Crystal & Functional & Interface separation energy [J/m²] & Shortest interatomic distance across the interface [angstrom] & Interface dipole potential step ΔV [eV] \\
\hline
C2/m Ga2O3(100) on P4/nmm TmOI(001) & r2SCAN+rVV10 & 0.27 & 3.45 & 0.16 \\